Simulation summary

| Formula | Space group | System | Functional | Remark | Result |
|---|---|---|---|---|---|
| tetragonal Fe2B | I4/mcm | dilute C solute on B's site | r²SCAN | - | enthalpy of dissolution per solute atom at saturation 1.16 eV; solute relaxation volume -1.2 Å³ per solute atom; impurity magnetic moment -0.2 Bohr magnetons |
| FeAl6 | Cmcm | dilute Zr solute | r²SCAN | it replaces Al | enthalpy of dissolution per solute atom at saturation 1.33 eV; solute relaxation volume 8.3 Å³ per solute atom |